Calculations on BiInHf4 in Cmmm with DFT (r2SCAN) yield an electronic DOS in a window of about ±0.2 eV centered on the Fermi energy of 0.512 states/eV per atom.
Calculations on LaHf2Al4 in I4/mmm with hybrid DFT (HSE06) yield an electronic DOS in a window of about ±0.2 eV centered on the Fermi energy of 0.549 states/eV per atom, a single-crystal elastic constant C11 of 168.2 GPa, a single-crystal elastic constant C12 of 64.25 GPa, a single-crystal elastic constant C13 of 52.94 GPa, a single-crystal elastic constant C33 of 154.2 GPa and a single-crystal elastic constant C44 of -14.66 GPa.
With DFT-PBEsol, we obtain for SnNb in I4/mmm (-0.8% uniaxial strain along [001]) an electronic DOS in a window of about ±0.2 eV centered on the Fermi energy of 0.732 states/eV per atom, a mean carrier speed at the Fermi energy of 3.614 10⁵ m/s, a strain energy of 0.886 meV atom⁻¹ and a longitudinal stress in uniaxial tension (+) or compression (−) of -1.488 GPa.
With DFT-PBEsol, we obtain for Ga2W3Nb3 in R32 (+1.5% biaxial strain in the (11-20) plane, other dimensions held) an electronic DOS in a window of about ±0.2 eV centered on the Fermi energy of 1.043 states/eV per atom, a strain energy of 10.38 meV atom⁻¹ and an avg. in-plane stress (+ = tension) of 6.782 GPa.
With DFT (LDA), we obtain for NiMn2Cr in P4/mmm (-0.75% uniaxial strain along [100]) (remark: doubtful) an electronic DOS in a window of about ±0.2 eV centered on the Fermi energy of 1.121 states/eV per atom, a mean carrier speed at the Fermi energy of 1.930 10⁵ m/s, a spin polarization P close to the Fermi level of -14.37 % and a highest spin magnetic moment among all atomic sites of 2.795 Bohr magnetons.
With AM05, we obtain for In2Au2MgNa in P-3m1 an electronic DOS in a window of about ±0.2 eV centered on the Fermi energy of 0.284 states/eV per atom.
With vdW-DF3-opt2, we obtain for Ag5Sn in C2 (-3% biaxial strain in the (100) plane) an electronic DOS in a window of about ±0.2 eV centered on the Fermi energy of 0.269 states/eV per atom.
Calculations on RuSr2S4 in I4/mmm (at 2 GPa) with DFT-PBEsol yield an electronic DOS in a window of about ±0.2 eV centered on the Fermi energy of 0.648 states/eV per atom.
With hybrid DFT (HSE06), we obtain for ordered Ti0.5Hf0.5Ga3 in P4/mmm (on the lattice of ScHfGa6) (remark: doubtful) an electronic DOS in a window of about ±0.2 eV centered on the Fermi energy of 0.423 states/eV per atom.
With hybrid DFT (HSE06), we obtain for Al5Ni3PtIr in P4mm (+2.4% biaxial strain in the (001) plane, other dimensions held) an electronic DOS in a window of about ±0.2 eV centered on the Fermi energy of 0.242 states/eV per atom.
With DFT (r2SCAN), we obtain for Sn6AuPt2 in P-31m an electronic DOS in a window of about ±0.2 eV centered on the Fermi energy of 0.401 states/eV per atom.
Calculations on Co5NbTi4 in P4/mmm with DFT (r2SCAN) yield an electronic DOS in a window of about ±0.2 eV centered on the Fermi energy of 0.574 states/eV per atom, a spin polarization P close to the Fermi level of 62.75 % and a highest spin magnetic moment among all atomic sites of 1.562 Bohr magnetons.
With LDA (VWN), we obtain for Al2YSi2 in C2/m an electronic DOS in a window of about ±0.2 eV centered on the Fermi energy of 0.580 states/eV per atom.
With vdW-DF, we obtain for alpha-Ti (-2.4% biaxial strain in the (10-10) plane) an electronic DOS in a window of about ±0.2 eV centered on the Fermi energy of 1.249 states/eV per atom, a mean carrier speed at the Fermi energy of 2.563 10⁵ m/s, a strain energy of 11.96 meV atom⁻¹ and an avg. in-plane stress (+ = tension) of -4.048 GPa.
With DFT-PBEsol, we obtain for Co2TaB4 in Immm an electronic DOS in a window of about ±0.2 eV centered on the Fermi energy of 0.284 states/eV per atom.
Calculations on AlHgAg2Sc4 in R-3m (on the lattice of Sc4Ag2ZnAl) with r2SCAN+SOC yield an electronic DOS in a window of about ±0.2 eV centered on the Fermi energy of 0.695 states/eV per atom.
Calculations on InWZr2 in P4/mmm with HISS yield an electronic DOS in a window of about ±0.2 eV centered on the Fermi energy of 0.380 states/eV per atom, a mean carrier speed at the Fermi energy of 5.495 10⁵ m/s, a G_H of 50.52 GPa, a Hill-averaged Young's modulus of 135.1 GPa, a single-crystal elastic constant C11 of 232.4 GPa and a single-crystal elastic constant C12 of 105.4 GPa.
With DFT (r2SCAN), we obtain for Ga2Ru3B2 in Cmmm (on the lattice of Ru3Al2B2) an electronic DOS in a window of about ±0.2 eV centered on the Fermi energy of 0.416 states/eV per atom, a G_H of 77.76 GPa, a Hill-averaged Young's modulus of 212.6 GPa, a ν (Hill average) of 0.367, a polycrystalline longitudinal sound velocity of 6.111 km s⁻¹ and a polycrystalline transverse sound velocity of 2.802 km s⁻¹.
Calculations on ZrHf2Se4Te2 in Cm (at 2 GPa) with r2SCAN+D3(BJ) yield an electronic DOS in a window of about ±0.2 eV centered on the Fermi energy of 0.090 states/eV per atom.